Calculated properties

According to r2SCAN+rVV10 shifted to the HSE06 gap, Na2Ge2Se5 (space group Pna21) has an index of refraction along a at a wavelength of 589 nm of 2.62, a refractive index along the b axis at 589 nm of 2.63 and a real part of the refractive index for E ∥ c at 589 nm of 2.78.

According to r2SCAN+rVV10 with HSE06 band edges, lithium replacing magnesium in tetragonal AgMg2InTe4 (space group I-42m, no. 121) (growth conditions giving the lowest defect formation energy) has a defect formation energy at the valence band maximum (q = 0) of 1.08 eV and a defect formation energy at the valence band maximum (q = -1) of 1.23 eV.

According to HSE06, rhombohedral YMoS3 (space group R-3, no. 148) has a computed band gap of 2.11 eV.

At the r2SCAN level, hexagonal V6Zn2C (space group P-62m, no. 189) shows a modulus of elasticity in shear of 85.0 GPa, a Young's modulus of 220 GPa, a Poisson's ratio of 0.29, a density of 6.64 g/cm^3, a bulk modulus of elasticity of 177 GPa and a universal anisotropic index of 0.61.

At the r2SCAN level, Li3GdP2 (space group P-3m1) shows a computed band gap of 0.56 eV.

At the r2SCAN level, the (001) facet of orthorhombic BaIn4Se7 (space group Pmn2_1, no. 31) shows a surface energy γ of 0.41 J m⁻².

At the r2SCAN+rVV10 level, potassium tantalate (110) (Pm-3m) on top of HoNiSb (110) (F-43m) shows a work of separation W_sep of 1.50 J m⁻², a shortest distance across the interface of 1.99 Å and an interface dipole of -1.35 eV.

According to r2SCAN, orthorhombic BaCd2 (space group Imma, no. 74) has a Δ_SC of 0.060 meV, a London magnetic penetration depth of 86 nm, a coherence length of 970 nm, an electronic heat capacity coefficient renormalised by electron-phonon coupling of 6.0 mJ/(K² mol of formula units), a N(E_F) for both spins of 0.57 per eV per atom and an ω_p of 2.8 eV.

According to r2SCAN+rVV10 with HSE06 band edges, the magnesium sulfide (100) (Fm-3m)/calcium orthogermanate (100) (Pnma) interface has an E_v(MgS) - E_v(Ca2GeO4) of 1.79 eV and an E_c(MgS) - E_c(Ca2GeO4) of 0.168 eV.

According to r2SCAN+rVV10, the (130) surface of Li3SnGe2 (space group Cmmm) has an E_vac − E_F of 3.06 eV.

According to r2SCAN, monoclinic BaAu11Ge (space group C2/m, no. 12) has an electric field gradient V_zz at Ba of -2.09 ×10²¹ V/m², an EFG asymmetry parameter η at the Ba site of 0.02, a Ba quadrupolar coupling constant C_Q (absolute value) of 11.9 MHz, a highest Ba NQR frequency of 5.97 MHz, an electric field gradient V_zz at Ge of -9.97 ×10²¹ V/m² and an EFG asymmetry parameter η at the Ge site of 0.28.

At the r2SCAN level, triclinic MoRh4Pt7 (space group P-1, no. 2) shows a Mo 4d orbital occupancy per atom of 5.1, an occupied Mo 4d band centre relative to E_F of -3.48 eV, a Rh 4d orbital occupancy per atom of 8.2, an occupied Rh 4d band centre relative to E_F of -2.79 eV, a Pt 5d orbital occupancy per atom of 8.9 and an occupied Pt 5d band centre relative to E_F of -3.85 eV.